Calculated properties

[r2SCAN+rVV10] orthorhombic S2Sc2Te [#71], absolute temperature 300 K: frequency below which heat is carried in 100 nm grains (50%) = 89 cm-1, frequency below which heat is carried in 100 nm grains (90%) = 210 cm-1
[r2SCAN] orthorhombic Al2O3 [#58]: mean Bader charge (Al) = 2.57 e, mean Bader charge (O) = -1.72 e